Simulation summary

formula, symmetry, case, functional, remark, result
SrPdTeO6, P312, holes, r²SCAN + SOC, -, maximum S²σ/τ at room temperature 7.9 ×10¹⁰ W/(m K² s); maximum S²σ/τ at 600 K 14 ×10¹⁰ W/(m K² s); maximum S²σ/τ at 900 K 16 ×10¹⁰ W/(m K² s)
Na5Zr2F13, C2/m, n-type conduction, HSE06 + SOC, "The electrons are so heavy that they may hop rather than move in bands, which the calculation assumes", maximum S²σ/τ at room temperature 9.3 ×10¹⁰ W/(m K² s); maximum S²σ/τ at 600 K 11 ×10¹⁰ W/(m K² s); maximum S²σ/τ at 900 K 11 ×10¹⁰ W/(m K² s)
Mg2PdO4, Imma, holes, r²SCAN + SOC, "The undoped crystal's own electrons and holes change the coefficient by 10 μV/K or more up to 10¹⁹ per cm³ at 900 K, and the second set's often at heavier doping and lower temperature too. Those values hang on the gap, and on giving electrons and holes the same relaxation time. r2SCAN usually makes a gap too narrow. HSE06 gives these bands a gap of 2.47 eV", maximum S²σ/τ at room temperature 11 ×10¹⁰ W/(m K² s); maximum S²σ/τ at 600 K 28 ×10¹⁰ W/(m K² s); maximum S²σ/τ at 900 K 39 ×10¹⁰ W/(m K² s)
Ca4SbPO, I4mm, holes, HSE06 + SOC, -, maximum S²σ/τ at room temperature 5.8 ×10¹⁰ W/(m K² s); maximum S²σ/τ at 600 K 21 ×10¹⁰ W/(m K² s); maximum S²σ/τ at 900 K 39 ×10¹⁰ W/(m K² s)
Sr(AsF6)F, P-1, holes, HSE06 + SOC, -, maximum S²σ/τ at room temperature 12 ×10¹⁰ W/(m K² s); maximum S²σ/τ at 600 K 12 ×10¹⁰ W/(m K² s); maximum S²σ/τ at 900 K 12 ×10¹⁰ W/(m K² s)
MgHfN2, R-3m, holes, r²SCAN + SOC, -, maximum S²σ/τ at room temperature 16 ×10¹⁰ W/(m K² s); maximum S²σ/τ at 600 K 47 ×10¹⁰ W/(m K² s); maximum S²σ/τ at 900 K 79 ×10¹⁰ W/(m K² s)
defect chalcopyrite HgGa2Te4, -, holes, HSE06 + SOC, -, maximum S²σ/τ at room temperature 5.3 ×10¹⁰ W/(m K² s); maximum S²σ/τ at 600 K 19 ×10¹⁰ W/(m K² s); maximum S²σ/τ at 900 K 35 ×10¹⁰ W/(m K² s)
Zn3Ta2O8, C2/c, n-type conduction, r²SCAN + SOC, -, maximum S²σ/τ at room temperature 5.6 ×10¹⁰ W/(m K² s); maximum S²σ/τ at 600 K 14 ×10¹⁰ W/(m K² s); maximum S²σ/τ at 900 K 19 ×10¹⁰ W/(m K² s)
tetragonal Rb2KInF6, -, n-type conduction, r²SCAN + SOC, -, maximum S²σ/τ at room temperature 3.1 ×10¹⁰ W/(m K² s); maximum S²σ/τ at 600 K 8.7 ×10¹⁰ W/(m K² s); maximum S²σ/τ at 900 K 15 ×10¹⁰ W/(m K² s)
CaCN2, R-3m, electrons, r²SCAN + SOC, -, peak thermoelectric power factor per relaxation time at room temperature for a thermopower magnitude of 100 μV/K or more 3.4 ×10¹⁰ W/(m K² s); peak thermoelectric power factor per relaxation time at 600 K for a thermopower magnitude of 100 μV/K or more 10 ×10¹⁰ W/(m K² s)
AgMg2GaSe4, I-42m, n-type conduction, r²SCAN + SOC, -, maximum S²σ/τ at room temperature 1.7 ×10¹⁰ W/(m K² s); maximum S²σ/τ at 600 K 4.6 ×10¹⁰ W/(m K² s); maximum S²σ/τ at 900 K 8.2 ×10¹⁰ W/(m K² s)
Zn3InAlSe6, R3, holes, HSE06 + SOC, -, maximum S²σ/τ at room temperature 5.1 ×10¹⁰ W/(m K² s); maximum S²σ/τ at 600 K 16 ×10¹⁰ W/(m K² s); maximum S²σ/τ at 900 K 29 ×10¹⁰ W/(m K² s)
Cs3PdH5, P4/mbm, n-type conduction, r²SCAN + SOC, -, maximum S²σ/τ at room temperature 9.8 ×10¹⁰ W/(m K² s); maximum S²σ/τ at 600 K 26 ×10¹⁰ W/(m K² s); maximum S²σ/τ at 900 K 35 ×10¹⁰ W/(m K² s)
wurtzite-stannite Cu2ZnGeS4, Pmn21, holes, HSE06 + SOC, -, maximum S²σ/τ at room temperature 7.5 ×10¹⁰ W/(m K² s); maximum S²σ/τ at 600 K 24 ×10¹⁰ W/(m K² s); maximum S²σ/τ at 900 K 43 ×10¹⁰ W/(m K² s)
TaNiB2, Pnma, n-type conduction, r²SCAN + SOC, "The undoped crystal's own electrons and holes change the coefficient by 10 μV/K or more up to 10²¹ per cm³ at 300 K, up to 10²¹ at 600 K and up to 10²¹ at 900 K, and the second set's often at heavier doping and lower temperature too. Those values, of which some even have their sign reversed, hang on the overlap, and on giving electrons and holes the same relaxation time. r2SCAN can close a real gap. HSE06 gives these bands no gap", maximum S²σ/τ at room temperature 0.014 ×10¹⁰ W/(m K² s); maximum S²σ/τ at 600 K 0.047 ×10¹⁰ W/(m K² s); maximum S²σ/τ at 900 K 0.085 ×10¹⁰ W/(m K² s)
4H-SiC, -, n-type conduction, HSE06 + SOC, -, maximum S²σ/τ at room temperature 13 ×10¹⁰ W/(m K² s); maximum S²σ/τ at 600 K 45 ×10¹⁰ W/(m K² s); maximum S²σ/τ at 900 K 85 ×10¹⁰ W/(m K² s)